According to r²SCAN, SrAu4ZnIn [I-4m2] has a cell volume of 283.1 Å³ and a number of formula units Z of 2.

According to MACE-MPA-0 (machine-learned potential), BaCO3 [C2/m] has a cell volume (20 atoms) of 329.3 Å³.

At the r²SCAN level, RhGa2Si2 [C2/m] shows a cell volume (20 atoms) of 313.4 Å³.

According to GGA-PBE, rock salt SrO [Fm-3m] has a cell volume (8 atoms) of 140.2 Å³.

At the GGA-PBEsol level, PtZn2Al [P63/mmc] shows a cell volume of 122.2 Å³ and a number of formula units Z of 2.

According to r²SCAN, Ra2ZnTeO6 [P-3m1] has a cell volume of 436.5 Å³ and a number of atoms in the cell of 30.

According to BEEF-vdW, TlHCl2 [P21/m] (remark: doubtful: it relaxed to a cell whose proportions differ from the given one's by over 8%) has a cell volume (8 atoms) of 246.1 Å³.

According to r²SCAN, Sr6AgPt [R-3] has a cell volume (hexagonal axes, 24 atoms) of 1087 Å³.

At the GGA-PBE level, HfWO4 [Cmmm] shows a cell volume (Z = 2) of 146.1 Å³.

According to SOGGA, Mo4InAlC2 [P-6m2] has a cell volume of 108.6 Å³ and a number of atoms in the cell of 8.

According to SevenNet-0 (machine-learned potential), Ca2CeWS6 [P4/mmm] has a cell volume (Z = 1) of 253.5 Å³.

According to r²SCAN, Hf8C3N2 [C2/m] has a cell volume (26 atoms) of 384.8 Å³.

At the r²SCAN level, W3Ru3Pt2 [Pmmm] shows a cell volume (Z = 1) of 117.3 Å³.

At the GGA-PBE level, TaWN2 [Pmm2] shows a cell volume (4 atoms) of 42.43 Å³.

According to r²SCAN, YTiGe [I4/mmm] has a cell volume (Z = 4) of 254.0 Å³.

According to HSE, IrPt4Ni3 [I4/mmm] has a cell volume (Z = 2) of 220.9 Å³.